First-principles data

Ba₃Ho₂Cu₂PtO₁₀ (space group No. 12) by r2SCAN+U -> V_zz at the Cu nucleus -8.84 ×10²¹ V/m², electric field gradient asymmetry η at the copper nucleus 0.21, magnitude of the Cu quadrupole coupling constant 47.0 MHz, highest zero-field quadrupole resonance frequency of the Cu nuclei 23.7 MHz
Ba₂LuWO₆ (space group No. 166) by r2SCAN+U -> V_zz at the Ba nucleus -2.78 ×10²¹ V/m², electric field gradient asymmetry η at the barium nucleus 0.00, magnitude of the Ba quadrupole coupling constant 15.9 MHz, highest zero-field quadrupole resonance frequency of the Ba nuclei 7.95 MHz, V_zz at the Lu nucleus -0.91 ×10²¹ V/m², electric field gradient asymmetry η at the lutetium nucleus 0.02
TiMnIrAl (space group No. 119) by r2SCAN -> V_zz at the Al nucleus -0.39 ×10²¹ V/m², electric field gradient asymmetry η at the aluminum nucleus 0.20, magnitude of the Al quadrupole coupling constant 1.37 MHz, highest zero-field quadrupole resonance frequency of the Al nuclei 0.408 MHz
Li₂AcReN₄ (space group No. 31) by r2SCAN -> V_zz at the Li nucleus 0.099 ×10²¹ V/m², electric field gradient asymmetry η at the lithium nucleus 0.93, magnitude of the Li quadrupole coupling constant 0.095 MHz, highest zero-field quadrupole resonance frequency of the Li nuclei 0.054 MHz, V_zz at the Ac nucleus 21.1 ×10²¹ V/m², electric field gradient asymmetry η at the actinium nucleus 0.26